Calculated properties

According to DFT-PBEsol, RhCuAl2 in No. 123 has an elastic constant C13 of 142.6 GPa, an elastic constant C33 of 204.8 GPa, an elastic constant C44 of 111.2 GPa, a Poisson's ratio (Hill average) of 0.308, a longitudinal speed of sound in a polycrystal of 6.136 km/s and a transverse speed of sound in a polycrystal of 3.232 km/s.

According to DFT-PBEsol, InAl2BN4 in No. 111 (-2% uniaxial strain parallel to [001]) has an elastic constant C13 of 166.2 GPa, an elastic constant C33 of 295.7 GPa, an elastic constant C44 of 158.5 GPa, an energy relative to the unstrained cell of 2.658 meV/atom, a uniaxial stress, positive in tension of -3.942 GPa and a Poisson's ratio (Hill average) of 0.269.

At the DFT-PBEsol level, In2AlN3 in No. 164 (-1.2% uniaxial strain parallel to [0001]) shows an elastic constant C13 of 107.6 GPa, an elastic constant C33 of 427.0 GPa, an elastic constant C44 of 118.7 GPa, an energy relative to the unstrained cell of 1.964 meV/atom, a uniaxial stress, positive in tension of -4.625 GPa and a Poisson's ratio (Hill average) of 0.257.

According to DFT-PBEsol, CsSb4F13 in No. 82 has an elastic constant C13 of 14.92 GPa, an elastic constant C33 of 39.57 GPa, an elastic constant C44 of 10.03 GPa, a Poisson's ratio (Hill average) of 0.315, a longitudinal speed of sound in a polycrystal of 2.511 km/s and a transverse speed of sound in a polycrystal of 1.304 km/s.